crystal, space group, case, functional, remark, result
SrCaNi2In4, No. 38, -, r2SCAN, -, cell volume per atom 22 A^3/atom
Li2WO4, R-3, at 300 K, r2SCAN, -, median mean free path Λ of thermal energy carriers 50 nm; median velocity of the phonons responsible for heat conduction 1.9 km s⁻¹; median τ of heat-carrying phonons 23 ps
Nd2Hf2O7 pyrochlore, -, neutral oxygen vacancy, r2SCAN, 4f moments left out, ΔM_tot per vacancy 0.00 μ_B
LiNi2P3O10, No. 11, at 600 K, r2SCAN+U, -, "lattice contribution to the thermal conductivity along a within one grain of size 100 nm 2.4 W/mK; single-grain lattice thermal conductivity κl (b axis, 100 nm grain) 2.2 W/mK; κL ∥ c (within one 100 nm grain) 2.8 W/mK"
Mg2BN2Cl, No. 15, -, PBEsol, -, formation energy per atom -1.2 eV atom⁻¹
MnGaGe (001), No. 129, "Ga-terminated, with Ge beneath", r2SCAN, -, local magnetic moment of the topmost Mn atoms 3.60 μ_B
orthorhombic NiB(110) on top of monoclinic Ca3WO6(10-1), -, -, r2SCAN+rVV10 with HSE06 band edges, this method failed a lab check: a barrier's change between two metals on one substrate, n-SBH 1.32 eV; p-SBH 3.30 eV
chalcopyrite CdSiAs2, -, -2.25% biaxial strain in the (100) plane, PET-OMat-S (machine-learned potential), -, cell volume per atom 24 A^3/atom
KBr2 (010), No. 12, 7.4 Å film, PBEsol, -, surface ionization energy 5.9 eV
Sr2UN3, No. 70, -, r2SCAN, -, average QTAIM charge of Sr 1.43 e; average QTAIM charge of U 2.32 e; average QTAIM charge of N -1.73 e
a-Si0.56Ca0.32Al0.12Ox, -, -, r2SCAN+rVV10, a learned potential made the glass, harmonic cV at 500 K 0.930 J g⁻¹ K⁻¹; harmonic cV at 600 K 0.980 J g⁻¹ K⁻¹
α-quartz SiO2, No. 154, interstitial copper atom next to gallium replacing silicon, PBE0, -, "E_bind ((Ga_Si-Cu_i)^{•} formed from Ga_Si^{×} + Cu_i^{•}, positive if bound) 2.82 eV; E_bind ((Ga_Si-Cu_i)^{×} formed from Ga_Si′ + Cu_i^{•}, positive if bound) 1.48 eV"
TaMoC2, No. 187, 2 + 2 superlattice, optB88-vdW, doubtful: it includes the strain energy of another functional's geometry, formation energy per atom -0.3 eV atom⁻¹
V2Ni3Pt4, No. 12, -, r2SCAN, -, Fermi-level DOS including spin-orbit effects 0.84 per eV per atom; E_coh with spin-orbit coupling 5.25 eV atom⁻¹
Cr3BO6, No. 62, -, r2SCAN+U, -, VB1–VB2 splitting in the spin channel of the VBM 0.00 eV
MgCa3O4, No. 215, -, HSE06, -, softest optical mode frequency at q = 0 (negative if unstable) 169.1 cm^-1